Computed values

When YSiTe3 (P-31m, #162) is calculated with r²SCAN+rVV10, the √⟨u²⟩ per Cartesian component for Y at 298 K is 0.119 Å, the √⟨u²⟩ per Cartesian component for Si at 298 K is 0.113 Å and the √⟨u²⟩ per Cartesian component for Te at 298 K is 0.119 Å.
We ran r²SCAN+U on Ba3PdV4(PO4)8 (C2/m, #12) and found that its ρ_calc is 3.94 g cm⁻³ and its decomposition energy ΔEd (compound minus competing phases) is 38 meV per atom.
We ran PBEsol on a (110)-cut slab of CdSiSb2 (about 9 Å thick (on the ordered crystal's own axes)) and found that its cell parameter a is 7.478 Å, its length of lattice vector b is 7.478 Å, its average nearest-neighbor distance ⟨dNN⟩ is 2.612 Å and its geometric thickness (center to center of the outermost atoms) is 7.804 Å.
We ran r2SCAN on Li4PdNp3S8 (C2/m) and found that its magnetic polarization J is 0.12 T and its Fermi-level spin polarization is 25 %.
When CoSb2F12 (P-1) is calculated with r²SCAN+U+rVV10 (remark: without LO-TO splitting), the top zone-centre optical mode is 706 cm⁻¹.
We ran HSE06 with spin–orbit coupling on electrons in TaBO4 (I41/amd) and found that its (S²σ/τ)_max at T = 300 K is 29 ×10¹⁰ W/(m K² s), its (S²σ/τ)_max at T = 600 K is 40 ×10¹⁰ W/(m K² s) and its (S²σ/τ)_max at T = 900 K is 43 ×10¹⁰ W/(m K² s).
When CaRhSn3 (I4mm, #107) is calculated with r2SCAN, the interband imaginary permittivity ε″ at 0.5 eV is 57, the interband imaginary permittivity ε″ at 0.75 eV is 40, the interband imaginary permittivity ε″ at 1 eV is 55, the interband imaginary permittivity ε″ at 1.25 eV is 40, the interband imaginary permittivity ε″ at 1.5 eV is 20 and the interband imaginary permittivity ε″ at 2 eV is 18.
When SrGe(BO3)2 (R-3, #148) (at 600 K) is calculated with r2SCAN, the a-axis κph within one 100 nm crystallite is 4.4 W/m-K, the phonon thermal conductivity in the b direction inside one 100 nm grain is 4.4 W/m-K and the κL ∥ c (within one 100 nm grain) is 2.3 W/m-K.
We ran r²SCAN+rVV10 on TlInAl2Br8 (R-3, #148) and found that its me* (∥ ab) is 1.2 m_0 and its electron effective mass along [001] is 1.0 m_0.
We ran PET-OMat-S (machine-learned potential) on RuCuC5N6O (I4mm, #107) and found that its bulk modulus K is 36 GPa.
We ran r2SCAN on Mn3Ru4Al (Pmmm) and found that its elastic tensor component C11 is 312 GPa, its elastic tensor component C12 is 167 GPa, its elastic tensor component C13 is 163 GPa, its elastic tensor component C22 is 393 GPa, its elastic tensor component C23 is 74.1 GPa and its elastic tensor component C33 is 390 GPa.
When ordered Cd0.2Hg0.4Zn0.4Se (I-4m2, #119) (-2% biaxial strain in the (001) plane) is calculated with r2SCAN, the frequency of the lowest Γ-point optical mode (negative values denote imaginary frequencies) is 17.36 cm⁻¹.
We ran PBEsol on CdPb3SSe3 (Immm) (Imm2 order with 42% unlike pairs) and found that its relative energy vs. Amm2 ordering is -0.003 meV per atom.
When Pd6SiAs2 (P-62m, #189) is calculated with r2SCAN, the 4d orbital population per Pd atom (occupied states) is 9.2, the occupied Pd 4d band center relative to the Fermi level is -3.63 eV, the 3p orbital population per Si atom (occupied states) is 2.7, the occupied Si 3p band center relative to the Fermi level is -5.06 eV, the 4s orbital population per As atom (occupied states) is 1.7 and the occupied As 4s band center relative to the Fermi level is -11.85 eV.
When HoCuS2 (Pnma, #62) is calculated with r2SCAN, the effective hole mass parallel to b is 0.70 m_0, the effective mass of holes in the c direction is 1.4 m_0 and the hole mass along the a-axis is 2.2 m_0.
When Sc8Fe2Ga (C2/m, #12) is calculated with r2SCAN, the intraband plasma frequency is 1.31 eV, the RMS Fermi velocity is 1.59 ×10⁵ m/s, the interconnect figure of merit ρλ is 49.6 ×10⁻¹⁶ Ω m², the minimum plasma frequency is 1.19 eV, the maximum plasma frequency is 1.43 eV and the ρ0λ along the best axis is 45.3 ×10⁻¹⁶ Ω m².
We ran r2SCAN on Ag4SnP10 (R3m) (at 300 K) and found that its percentage ratio of third-order to harmonic forces under classical thermal sampling is 17, its four-phonon scattering as a percentage of all scattering of heat-carrying phonons is 13 and its percent of lattice heat conduction due to interband phonon tunneling is 6.
We ran r2SCAN on SrCaAgZn (Amm2, #38) and found that its mean Bader basin volume V_Bader of Sr is 22.9 Å3, its mean Bader basin volume V_Bader of Ca is 18.1 Å3, its mean Bader basin volume V_Bader of Ag is 39.3 Å3 and its mean Bader basin volume V_Bader of Zn is 36.2 Å3.
When Ca5N2SeS (Cm, #8) is calculated with HSE06, the CBM effective mass is 0.32 m_0.
We ran HSE06 on FeSe3O9 (Cc) and found that its theoretical bandgap is 2.11 eV.
When P6/mmm TaB2(0001) on Fm-3m Co2FeAl(111) is calculated with r²SCAN+rVV10, the interface separation energy is 4.93 J/m^2, the minimum interfacial distance is 2.28 Å and the work function of TaB2 minus that of Co2FeAl is 0.90 eV.
We ran r2SCAN on distrontium titanate (Sr2TiO4) (P2_1/c, #14) and found that its bulk modulus K is 85 GPa.
We ran r2SCAN on NaAg7Ta8O24 (Pm, #6) and found that its enthalpy of formation is -2.31 eV/atom.
When Li3LaAs2 (P-3m1, #164) is calculated with r2SCAN, the enthalpy of formation is -1.19 eV/atom.